First-principles data

Formula & Symmetry & Case & Functional & S at carrier concentration 1e+18 cm⁻³ and T = 900 K [μV K⁻¹] & S at carrier concentration 1e+19 cm⁻³ and T = 900 K [μV K⁻¹] & S at carrier concentration 1e+20 cm⁻³ and T = 900 K [μV K⁻¹] & S at carrier concentration 1e+21 cm⁻³ and T = 900 K [μV K⁻¹] \\
\hline
SrPt4P6 & C2/c & hole carriers & HSE06+SOC & 259 & 487 & 301 & 121 \\